DFT results

With r²SCAN+rVV10, we obtain for the R-3c Ga2O3(0001)/P-3m1 HfS2(0001) interface a work of separation per unit area of 0.44 J m-2, a smallest cross-interface atomic separation of 2.70 Å and an interfacial dipole of 0.62 eV.

With DFT-r2SCAN, we obtain for the 99Ru Mössbauer spectrum of Y3RuAl3Ge2 (P-62m) a Ru Mössbauer isomer shift with respect to ruthenium metal of -0.22 mm/s, a signed quadrupole coupling constant (QCC) of Ru of 0.07 mm/s, an EFG Vzz (Ru) of 0.92 ×10²¹ V/m² and a ηQ(Ru) of 0.00.

Calculations on a neutral S vacancy defect in CuHg2AlS4 (I-4) (S-rich limit) with DFT-r2SCAN yield a defect formation energy (no ionic relaxation) of 3.61 eV and a change in total magnetic moment of 0.0 μ_B.

With DFT-r2SCAN, we obtain for SrCa2F6 (I4/mmm) a ΔHf of -4.23 eV/atom.

Calculations on Sc3Br7Cl (Cm) with DFT-HSE06 yield a largest magnitude of the magnetisation integrated over one Sc-centred atomic sphere of 0.27 μ_B.

Calculations on PtCuAgAu (P4mm) with DFT-r2SCAN yield an absorption cross section per unit volume of a small sphere in water from 400 to 700 nm of 21 μm²/μm³ and an absorption cross section per unit volume of a small sphere in water from 700 to 1350 nm of 4.3 μm²/μm³.

With DFT-r2SCAN, we obtain for Sc2Zr3NbN6 (C2/m) an elastic constant C46 of 29.2 GPa.

With DFT-r2SCAN, we obtain for a-Fe-B-Ta (26 at.% B and 5 at.% Ta, balance Fe) (remark: a learned potential made the glass) a cv (harmonic, 500 K) of 0.460 J/g·K and a cv (harmonic, 600 K) of 0.469 J/g·K.

With SevenNet-l3i5 (machine-learned potential), we obtain for Ti2Nb2MoNi (P4mm) (remark: without LO-TO splitting) a highest-frequency Γ mode without LO–TO splitting of 218 cm⁻¹.

Calculations on InRhF6 (R-3) with r²SCAN shifted to the HSE06 gap yield an ordinary index no at 589 nm (E ⊥ c) of 1.66 and a refractive index for 589 nm light polarised parallel to the c-axis of 1.68.

Calculations on RhCu11 (C2/m) with DFT-r2SCAN yield a K0 of 171 GPa.

Calculations on Ca2LuRuO6 (C2/m) with DFT-r2SCAN yield a ΔHf of -2.72 eV/atom.